Computed values

Calculations on Mg2PtO4 [Cmmm] with HSE06 yield a volume of the conventional unit cell (Z = 2) of 154.4 Å³. With PBE, we obtain for SrTa2O6 [P-3] a conventional cell volume of 133.2 Å³ and a number of atoms in the cell of 9.